Calculated properties

formula; space group; case; functional; remark; result
Li2ScOsO6; P21/c; -; r2SCAN; -; "Os spin moment magnitude (with SOC) 0.35 Bohr magnetons; net spin magnetic moment including spin–orbit interaction 0.76 μB per formula unit"
BaGaSn; P63/mmc; -; r2SCAN; -; "color coordinate L* 72; CIELAB a* (+ red, − green) 1; yellowness (b*) -3; CIE 1976 a,b chroma 3"
Li3MnTi2Se6; P-1; -; r2SCAN; -; "nearest-neighbour Ti–Se distance 2.54 angstrom; nearest-neighbour Mn–Se distance 2.66 angstrom; nearest-neighbour Li–Se distance 2.71 angstrom"
Mn3Ni2; P4/mmm; -; r2SCAN; -; "maximum phonon frequency 292 cm⁻¹; phonon band center 197 cm⁻¹; Debye temperature from the mean phonon frequency 378 K; max. phononic bandgap width 0 cm⁻¹; vibrational energy at 0 K 36.6 meV per atom; specific heat cv at 298 K 0.408 J/g·K"
Hf2I3Br3; P-62m; -; r²SCAN+rVV10; -; "energy above the ground-state hull 9 meV per atom; cohesive energy of the solid 4.01 eV atom⁻¹; crystallographic density Dx 5.81 g/cm^3; heat of formation with spin-orbit effects included -1.226 eV atom⁻¹"
P21/m HfS3(001)/Fm-3m RbH(110) junction; -; -; r²SCAN+rVV10; -; "separation work 0.235 J/m2; shortest film–substrate distance 3.29 angstrom; dipole potential step across the interface 1.29 eV"
CaRhAsF; P4/nmm; neutral missing Ca atom, 32-atom cell, from the pure elements; r²SCAN+SOC; doubtful: it includes the strain energy of another functional's geometry; defect formation enthalpy ΔHf 2.9 eV
CaRh2Ge2; I4/mmm; holes; HSE06+SOC; -; "S (300 K, doping 1e+18 cm⁻³) 0 uV/K; S (300 K, doping 1e+19 cm⁻³) 0 uV/K; S (300 K, doping 1e+20 cm⁻³) 0 uV/K; S (300 K, doping 1e+21 cm⁻³) 0 uV/K"